Calculated properties

Formula & Space group & System & Theory & Remark & Result \\
\hline
K$_{2}$SnBr$_{6}$ & I4/m, no. 87 & - & HSEsol & - & computed E$_{gap}$ 2.79 eV \\
TaMo$_{2}$ & P4/nmm, no. 129 & - & DFT (r2SCAN) & - & basal-plane ρ$_{e}$-ph at 300 K 4.597 micro-ohm cm; ρ$_{c}$ (phonon-limited, 300 K) 7.034 micro-ohm cm; electron-phonon coupling constant λ 0.208; mean free path l$_{e}$ of conduction electrons at 300 K 21.02 nm \\
MgHf2Mo & P4/mmm & - & DFT (r2SCAN) & - & V$_{zz}$ at the Mg nucleus -0.41 ×10²¹ V/m²; asymmetry parameter of the electric field gradient at Mg 0.00; magnitude of the Mg quadrupole coupling constant 1.98 MHz; highest nuclear quadrupole resonance frequency of magnesium 0.595 MHz; V$_{zz}$ at the Hf nucleus 11.8 ×10²¹ V/m²; asymmetry parameter of the electric field gradient at Hf 0.00 \\
Sr$_{2}$Ca$_{2}$SbBiO & I4mm, no. 107 & -1% uniaxial deformation along [001] & MACE-MPA-0 (machine-learned potential) & - & strain energy 0.688 meV per atom; applied uniaxial stress (σ > 0 for tension) -0.759 GPa \\
Y2NiSnSe6 & P21/c & - & DFT (r2SCAN) & - & largest site-resolved magnetic moment 1.37 Bohr magnetons; saturation magnetisation μ_0M_s 0.00 T; min(E$_{non}$-FM) − E$_{FM}$ -14 meV per magnetic atom \\
Na3Gd(BO3)2 & P21/c & - & DFT (r2SCAN) & - & V$_{zz}$ at the Gd nucleus -6.57 ×10²¹ V/m²; asymmetry parameter of the electric field gradient at Gd 0.47; magnitude of the Gd quadrupole coupling constant 202 MHz; highest nuclear quadrupole resonance frequency of gadolinium 105 MHz \\
Na2NiCoF6 & P21/c & - & r2SCAN+U & - & E$_{form}$ -2.62 eV atom⁻¹ \\
Pd3Ca on amorphous HfO2 & - & - & r2SCAN with HSE06 band edges & a learned potential made the glass; doubtful & Schottky barrier Φ$_{p}$ 3.87 eV \\
V$_{2}$MoRh & P4/mmm, no. 123 & - & DFT (r2SCAN) & - & Curie point 131 K; mean-field ordering temperature 156 K; Curie–Weiss temperature 156 K; width of the magnon spectrum 228 meV \\
Ag$_{2}$GeO$_{3}$ & Cmc2$_{1}$, no. 36 & positive charge carriers (holes) & HSE06+SOC & - & maximum power factor per unit relaxation time (PF/τ) at 300 K 8.8 ×10¹⁰ W/(m K² s); maximum power factor per unit relaxation time (PF/τ) at 600 K 24 ×10¹⁰ W/(m K² s); maximum power factor per unit relaxation time (PF/τ) at 900 K 35 ×10¹⁰ W/(m K² s) \\
YNiAl & P-62m & - & LAK & - & E$_{form}$ -0.52 eV atom⁻¹ \\
BiCdS2Br & C2/m & Bi vacancy & r2SCAN with HSE06 band edges & - & ε(3+/+) − E$_{v}$ 0.57 eV; E$_{c}$ − ε(3+/+) 2.01 eV; ε(+/3-) − E$_{v}$ 1.33 eV; E$_{c}$ − ε(+/3-) 1.25 eV \\
a-Zr–P (78 at.% Zr and 22 at.% P) & - & - & DFT (r2SCAN) & a learned potential made the glass; this method failed its lab check & κ$_{e}$ + κ$_{L}$ at 100 K 1.71 W m⁻¹ K⁻¹; κ$_{e}$ + κ$_{L}$ at 150 K 2.42 W m⁻¹ K⁻¹; κ$_{e}$ + κ$_{L}$ at 200 K 3.09 W m⁻¹ K⁻¹; κ$_{e}$ + κ$_{L}$ at 250 K 3.76 W m⁻¹ K⁻¹; κ$_{e}$ + κ$_{L}$ at 400 K 5.79 W m⁻¹ K⁻¹; κ$_{e}$ + κ$_{L}$ at 500 K 7.17 W m⁻¹ K⁻¹ \\
InRu$_{2}$O$_{6}$ & P-3m1, no. 164 & (10-10)-oriented surface, a half layer of O termination above a half layer of O, a half layer of InRu$_{2}$, a half layer of O, a half layer of O and 2 O & DFT (r2SCAN) & - & out-of-plane displacement of outer oxygen atoms (positive away from the slab centre) 0.06 angstrom \\
Pd$_{4}$ZnCuAl$_{2}$ & Cmmm, no. 65 & - & HISS & - & bulk modulus K 164 GPa \\
LaAgO2 & P63/mmc & - & r2SCAN shifted to the HSE06 gap & - & static index of refraction (electronic only) 2.06; electronic dielectric constant 4.24; index of refraction at 589 nm 2.14; birefringence in the long-wavelength limit 0.067; Δn(589 nm) 0.089; Abbe coefficient 19 \\
HgZn4S2Te3 & Cm & - & PET-OMat-S (machine-learned potential) & - & mean atomic volume 26.7 Å^3/atom \\
CrV$_{3}$Se$_{8}$ & R-3m, no. 166 & - & r2SCAN+rVV10 & - & Cr 3d partial density of states at the Fermi level per eV per Cr atom 0.43; V 3d partial density of states at the Fermi level per eV per V atom 1.28; Se 4p partial density of states at the Fermi level per eV per Se atom 0.28 \\
Ba2OsN4 & P21/m & - & DFT (r2SCAN) & - & electron effective mass along the b axis 0.89 m₀; effective mass of electrons at an angle of 3° to the crystallographic c axis 1.3 m₀; electron effective mass at 3° from the normal to the bc plane 3.9 m₀ \\
Rb$_{2}$(O$_{2}$)Br$_{2}$ & P-3m1, no. 164 & - & r2SCAN+rVV10 & - & energy above the hull (EAH) 44 meV per atom; crystal binding energy relative to isolated atoms 3.02 eV atom⁻¹; calculated density 2.99 g cm⁻³ \\
ordered TiTaTe$_{0.25}$Se$_{0.75}$ & I4mm, no. 107 & - & rVV10 & without LO-TO splitting & highest optical phonon frequency at Γ 280 cm-1 \\
ZnHfN2 & I-42d & +2.4% biaxial strain in the (001) plane & HSEsol & - & computed E$_{gap}$ 3.22 eV \\
Zn$_{5}$Ga$_{2}$ & I4/mmm, no. 139 & - & DFT (r2SCAN) & - & V$_{zz}$ at the Ga nucleus 1.99 ×10²¹ V/m²; asymmetry parameter of the electric field gradient at Ga 0.00; magnitude of the Ga quadrupole coupling constant 8.22 MHz; highest nuclear quadrupole resonance frequency of gallium 4.11 MHz \\
MgO & Fm-3m & B on Mg's site next to B on Mg's site & PBE0 & - & E$_{bind}$ (isolated defects minus complex) for (B$_{Mg}$-B$_{Mg}$)[2+] formed from B$_{Mg}$[+] + B$_{Mg}$[+] 0.73 eV; E$_{bind}$ (isolated defects minus complex) for (B$_{Mg}$-B$_{Mg}$)[0] formed from B$_{Mg}$[0] + B$_{Mg}$[0] 4.66 eV; E$_{bind}$ (isolated defects minus complex) for (B$_{Mg}$-B$_{Mg}$)[-] formed from B$_{Mg}$[-] + B$_{Mg}$[0] 4.58 eV \\